Fe4Pt (I4/m), interstitial O; r2SCAN meta-GGA; volume occupied by a single inserted O atom 11.5 Å^3; difference in total cell magnetic moment (with minus without one interstitial O atom) 1.12 μB